amorphous Al2O3, Mn on Al's site | HSE06 (remark: this method failed its lab check; a learned potential made the glass) | σ of ε(+1/0) − E_VBM over sites 0.26 eV | σ of ε(0/-1) − E_VBM over sites 0.68 eV
amorphous InGaZnO4, P on Ga's site | HSE06 (remark: this method failed its lab check; a learned potential made the glass; only 3 of 6 sites gave a value; often metastable; the carrier often lies away from the defect) | σ of ε(+2/0) − E_VBM over sites 0.22 eV